Calculated properties

Task: estimate the r²SCAN result for BiRh₄Sb₃Sr₂ (P-4m2, no. 115).
Answer: formation energy relative to the convex hull 28 meV per atom, E_coh 4.23 eV/atom, electronic density of states at the Fermi level N(EF) 0.58 per eV per atom, unenhanced Sommerfeld coefficient γ 13.6 mJ/(mol K²), volumetric mass density 8.53 g/cm³ and formation energy per atom including spin-orbit coupling -0.686 eV/atom

Q: What does r²SCAN give for GeNa₄SnZn₂ (Amm2, no. 38)?
A: The formation energy relative to the convex hull is 16 meV per atom, the E_coh is 2.00 eV/atom, the electronic density of states at the Fermi level N(EF) is 0.07 per eV per atom, the unenhanced Sommerfeld coefficient γ is 1.36 mJ/(mol K²), the volumetric mass density is 3.48 g/cm³ and the formation energy per atom including spin-orbit coupling is -0.204 eV/atom.

Q: What does r²SCAN give for SrNi3As2 (C2/m)?
A: The formation energy relative to the convex hull is 47 meV per atom, the E_coh is 4.17 eV/atom, the electronic density of states at the Fermi level N(EF) is 0.75 per eV per atom, the unenhanced Sommerfeld coefficient γ is 10.56 mJ/(mol K²) and the volumetric mass density is 6.91 g/cm³.

Task: estimate the PET-OMAD-S (machine-learned potential) result for Ni₂ScSi₂ (I4/mmm, no. 139).
Answer: lowest optical-branch frequency at the BZ center (negative for an imaginary mode) 165.4 cm-1, mean linear thermal expansivity at 300 K 11.28 ×10⁻⁶ K⁻¹, Gruneisen gamma at 300 K 1.845, CP(T = 300 K) 111.05 J/(mol K) and standard entropy at 298.15 K 124.75 J/(mol K)

Measurements on unstrained CoSi (P213) find a Sommerfeld coefficient of 1.3 mJ/(mol K²).
Q: What does PBEsol+DMFT give for CsCl-type CoSi (Pm-3m, no. 221) (+0.5% uniaxial strain along [111])?
A: The Sommerfeld coefficient is 6.530 mJ/(mol K²).

Task: estimate the r²SCAN result for Mn₄MoV (C2, no. 5).
Answer: formation energy relative to the convex hull 211 meV per atom, E_coh 3.74 eV/atom, electronic density of states at the Fermi level N(EF) 0.76 per eV per atom, unenhanced Sommerfeld coefficient γ 10.74 mJ/(mol K²) and volumetric mass density 7.51 g/cm³

Q: What does PBEsol+DMFT give for Al₄NiPtRh₂ (R-3m, no. 166) (+4.5% shear strain between [1-100] and [0001])?
A: The Sommerfeld coefficient is 10.120 mJ/(mol K²).

Task: estimate the r²SCAN result for FNSr₂ (Fd-3m, no. 227).
Answer: constant-volume heat capacity at 50 K 25.2 J/(mol K), constant-volume heat capacity at 100 K 58.0 J/(mol K), constant-volume heat capacity at 200 K 83.2 J/(mol K), constant-volume heat capacity at 298 K 91.2 J/(mol K), constant-volume heat capacity at 600 K 97.6 J/(mol K) and constant-volume heat capacity at 1000 K 98.8 J/(mol K)

Task: estimate the r2SCAN+rVV10 result for BaGd₂S₄ (Pnma, no. 62).
Answer: vibrational entropy S_vib at T = 50 K 28.0 J/(mol K), vibrational entropy S_vib at T = 100 K 83.3 J/(mol K), vibrational entropy S_vib at T = 200 K 175.7 J/(mol K), vibrational entropy S_vib at T = 298 K 238.7 J/(mol K), vibrational entropy S_vib at T = 600 K 356.3 J/(mol K) and vibrational entropy S_vib at T = 1000 K 444.5 J/(mol K)

Q: What does GGA-PBEsol give for LaP₂Y (P4/mmm, no. 123)?
A: The mean linear thermal expansivity at 300 K is 9.631 ×10⁻⁶ K⁻¹, the Gruneisen gamma at 300 K is 1.506, the CP(T = 300 K) is 94.56 J/(mol K) and the standard entropy at 298.15 K is 123.72 J/(mol K).

Task: estimate the r²SCAN result for the Pt₃Sn IMC.
Answer: volume change vs. the unreacted elements -11.2 %, energy of formation ΔEf -164.0 kJ/mol and energy above the convex hull of competing phases -34.8 kJ/mol

Q: What does r²SCAN give for AlBiCrO₆ (P4₂nm, no. 102)?
A: The constant-volume heat capacity at 50 K is 15.3 J/(mol K), the constant-volume heat capacity at 100 K is 52.2 J/(mol K), the constant-volume heat capacity at 200 K is 122.4 J/(mol K), the constant-volume heat capacity at 298 K is 163.8 J/(mol K), the constant-volume heat capacity at 600 K is 205.2 J/(mol K) and the constant-volume heat capacity at 1000 K is 216.9 J/(mol K).

Task: estimate the GGA-PBEsol result for Al₂S₄Sr (I422, no. 97).
Answer: CP(T = 300 K) 154.00 J/(mol K), standard entropy at 298.15 K 193.06 J/(mol K), direction-averaged n(0) 2.202 and birefringence n∥ − n⊥ relative to the optic axis 0.122

Task: estimate the r²SCAN result for SrIn(PO4)2 (C2/m).
Answer: formation energy relative to the convex hull 101 meV per atom, E_coh 5.22 eV/atom, electronic density of states at the Fermi level N(EF) 0.42 per eV per atom, unenhanced Sommerfeld coefficient γ 12.0 mJ/(mol K²) and volumetric mass density 3.94 g/cm³

Task: estimate the r²SCAN result for Au₂ErIn (Fm-3m, no. 225).
Answer: constant-volume heat capacity at 50 K 64.8 J/(mol K), constant-volume heat capacity at 100 K 88.0 J/(mol K), constant-volume heat capacity at 200 K 96.4 J/(mol K), constant-volume heat capacity at 298 K 98.4 J/(mol K), constant-volume heat capacity at 600 K 99.6 J/(mol K) and constant-volume heat capacity at 1000 K 99.6 J/(mol K)

Task: estimate the PBEsol+DMFT result for TiNbC (P-3m1) (P-3m1 order with 12% unlike pairs).
Answer: Sommerfeld coefficient 4.905 mJ/(mol K²)

Task: estimate the r²SCAN result for Co₈Ga₃GeTi₄ (R-3m, no. 166).
Answer: formation energy relative to the convex hull 10 meV per atom, E_coh 4.81 eV/atom, electronic density of states at the Fermi level N(EF) 0.32 per eV per atom, unenhanced Sommerfeld coefficient γ 12.2 mJ/(mol K²) and volumetric mass density 8.00 g/cm³

Q: What does r²SCAN give for K₂O₁₂P₄Pb (I-4, no. 82)?
A: The vibrational entropy S_vib at T = 50 K is 48 J/(mol K), the vibrational entropy S_vib at T = 100 K is 131 J/(mol K), the vibrational entropy S_vib at T = 200 K is 276 J/(mol K), the vibrational entropy S_vib at T = 298 K is 391 J/(mol K), the vibrational entropy S_vib at T = 600 K is 648 J/(mol K) and the vibrational entropy S_vib at T = 1000 K is 866 J/(mol K).

Task: estimate the r2SCAN+DMFT at 600 K with a fixed double counting result for CoMgZn (P4₁22, no. 91) (double counting: fixed, bands: r2scan, kelvin: 600).
Answer: magnetic-ion share of the DMFT DOS at the gap edge where that share is smaller (0 if gapless or if a wide band sets the gap) 0.00 % and electronic heat capacity coefficient by DMFT 8.1 mJ/(mol K²)

Task: estimate the r²SCAN result for MgScZr₂ (P4/mmm, no. 123).
Answer: formation energy relative to the convex hull 92 meV per atom, E_coh 4.22 eV/atom, electronic density of states at the Fermi level N(EF) 1.27 per eV per atom, unenhanced Sommerfeld coefficient γ 11.96 mJ/(mol K²) and volumetric mass density 4.54 g/cm³

Task: estimate the PBEsol, harmonic result for LaO₆SbTi (P312, no. 149).
Answer: ω_upper/ω_lower for the first phonon band gap (PBEsol, 1 if none) 1.05, phonon zero-point energy (ZPE) with the PBEsol functional 65.2 meV per atom and harmonic lattice entropy at 298 K from PBEsol phonons 182.7 J/(mol K)

Measurements on CaFe2O4 (Pnma) find a heat capacity of 153.6 J/(mol K) (298 K).
Q: What does r2SCAN+U give for CaFe₂O₄ (Cmcm, no. 63)?
A: The constant-volume heat capacity at 50 K is 12.6 J/(mol K), the constant-volume heat capacity at 100 K is 49.7 J/(mol K), the constant-volume heat capacity at 200 K is 109.9 J/(mol K), the constant-volume heat capacity at 298 K is 137.9 J/(mol K), the constant-volume heat capacity at 600 K is 163.8 J/(mol K) and the constant-volume heat capacity at 1000 K is 170.8 J/(mol K).

Q: What does PBEsol+DMFT give for CoNi₃ (P4/nmm, no. 129)?
A: The Sommerfeld coefficient is 60.20 mJ/(mol K²).

In the lab, Ti (P63/mmc) shows a heat capacity of 24.8 J/(mol K).
Q: What does r²SCAN give for Ti (P6/mmm)?
A: The isobaric heat capacity at 300 K is 24.0 J/(mol K), the specific heat capacity at 300 K is 0.501 kJ/(kg K) and the molar electronic heat capacity Ce is 0.6 J/(mol K).

Q: What does PBEsol+DMFT give for GaNb (Cmcm, no. 63)?
A: The Sommerfeld coefficient is 1.292 mJ/(mol K²).

Q: What does r2SCAN+U give for CuMnO₁₀Te₄ (P4₂/nbc, no. 133)?
A: The constant-volume heat capacity at 50 K is 67 J/(mol K), the constant-volume heat capacity at 100 K is 150 J/(mol K), the constant-volume heat capacity at 200 K is 256 J/(mol K), the constant-volume heat capacity at 298 K is 312 J/(mol K), the constant-volume heat capacity at 600 K is 371 J/(mol K) and the constant-volume heat capacity at 1000 K is 389 J/(mol K).

Q: What does r2SCAN, harmonic give for Ag₂S₄SiZn (P1, no. 1)?
A: The r2SCAN ratio of the top to the bottom of the first phonon gap (1 if gapless) is 1.11, the zero-point energy EZP from r2SCAN phonons is 40.1 meV per atom and the S_vib(298 K, r2SCAN) is 264.0 J/(mol K).

Q: What does r2SCAN+rVV10 give for 1T-CS₂Ta₂ (P-3m1, no. 164)?
A: The constant-volume heat capacity at 50 K is 20.5 J/(mol K), the constant-volume heat capacity at 100 K is 50.0 J/(mol K), the constant-volume heat capacity at 200 K is 85.5 J/(mol K), the constant-volume heat capacity at 298 K is 102.5 J/(mol K), the constant-volume heat capacity at 600 K is 118.0 J/(mol K) and the constant-volume heat capacity at 1000 K is 122.0 J/(mol K).

Task: estimate the r²SCAN result for La2Ir3AgGa4 (P-4m2).
Answer: formation energy relative to the convex hull 66 meV per atom, E_coh 5.03 eV/atom, electronic density of states at the Fermi level N(EF) 0.80 per eV per atom, unenhanced Sommerfeld coefficient γ 18.8 mJ/(mol K²), volumetric mass density 10.62 g/cm³ and formation energy per atom including spin-orbit coupling -0.681 eV/atom

Q: What does r²SCAN give for Ti6C3P (P21/m)?
A: The formation energy relative to the convex hull is 103 meV per atom, the E_coh is 6.36 eV/atom, the electronic density of states at the Fermi level N(EF) is 0.41 per eV per atom, the unenhanced Sommerfeld coefficient γ is 9.7 mJ/(mol K²) and the volumetric mass density is 4.73 g/cm³.

Q: What does r²SCAN give for Nb₆S₈Zn (P-3, no. 147)?
A: The formation energy relative to the convex hull is 71 meV per atom, the E_coh is 5.40 eV/atom, the electronic density of states at the Fermi level N(EF) is 0.35 per eV per atom, the unenhanced Sommerfeld coefficient γ is 12.4 mJ/(mol K²) and the volumetric mass density is 5.38 g/cm³.

Experimentally, CoGa5U (P4/mmm) has a Sommerfeld coefficient of 10.01 mJ/(mol K²) (approximate value) and a density of 8.88 g/cm³ (HoGa5Co type, single crystal, X-ray density, X-ray diffraction).
Task: estimate the r²SCAN result for CoGa₅U (P4/mmm, no. 123).
Answer: formation energy relative to the convex hull 0.0 meV per atom, E_coh 3.86 eV/atom, electronic density of states at the Fermi level N(EF) 0.46 per eV per atom, unenhanced Sommerfeld coefficient γ 7.63 mJ/(mol K²), volumetric mass density 8.93 g/cm³ and formation energy per atom including spin-orbit coupling -0.379 eV/atom